Calculated properties

ScAl (P4mm) | DFT (r2SCAN) (remark: the magnetic order is undecided) | total magnetic moment 0.13 μB per formula unit
Sr2CaNiSi (P-6m2) | DFT (PBEsol) | total magnetic moment 0.00 μB/formula unit
Mg3Ru2In5 (Cmcm) | DFT (r2SCAN) | magnetic moment 0.00 μB/formula unit
Fe5Pd5B2 (F-43m) | DFT (PBE) (remark: another spin order may be lower) | magnetic moment 13.82 μB/formula unit
MnRh2Al3 (P4/mmm) | vdW-DF-cx | total magnetic moment 2.17 μB/formula unit
MgMn4S6 (P-1) | DFT (r2SCAN) | total spin moment per formula unit 0.00 μB
PtZr7O16 (P1) | DFT (r2SCAN) | magnetic moment per formula unit 0.00 μB
CdZnHf4N3 (P3m1) | DFT (r2SCAN) | total magnetic moment 0.00 μB/formula unit
Zr4CoAg (P4/mmm) | vdW-DF-C09 | magnetic moment per formula unit 0.00 μB
K2OsF5Br (I4mm) | hybrid DFT (HSE06) (remark: another spin order may be lower) | net magnetic moment 2.00 μB per formula unit
CsK2VCl6 (R3) | r2SCAN+U+rVV10 | total magnetic moment per formula unit 2.0 μ_B
InMoO3 (R3c) | r2SCAN+U (remark: the magnetic order is undecided) | magnetic moment 3.0 μB per formula unit
Ti5Si3O (P63/mcm) | DFT (r2SCAN) | total magnetic moment 0.00 μB per formula unit
KMo3Te3 (P63/m) | DFT (r2SCAN) | net magnetic moment 0.00 μB/formula unit
Sr2PbO4-type manganese(II) orthogermanate | DFT (PBEsol) (remark: not the ground state) | net magnetic moment 9.96 μB per formula unit
LuZrPd2 (P4/nmm) | DFT (r2SCAN) | total magnetic moment per formula unit 0.00 μB
zincblende ruthenium monocarbide | hybrid DFT (HSE06) | total magnetic moment per formula unit 0.00 μB
olivine cobalt(III) phosphate | r2SCAN+U | net moment per formula unit 0.00 μB
Bi-2223 (Sr2Ca2Bi2Cu3O10) | r2SCAN+U | total magnetic moment 0.00 μB per formula unit
SrBi4Cu3O12 (Im-3) | DFT (r2SCAN) | total magnetic moment 0.00 μB/formula unit
Ni2In-type MnCoGe | DFT (r2SCAN) | total spin moment 4.32 μB/formula unit
Mg5VO6 (C2/m) | rVV10+U+SOC (remark: other calculations of this phase find no net moment) | net moment per formula unit 3.0 μB
rubidium hexafluororuthenate(V) (R-3m) | r2SCAN+D3(BJ)-ATM (remark: other calculations of this phase find no net moment) | net moment per formula unit 3.00 μB
BaGeSi3O9 (P-6c2) | DFT (r2SCAN) | total magnetic moment per formula unit 0.00 μB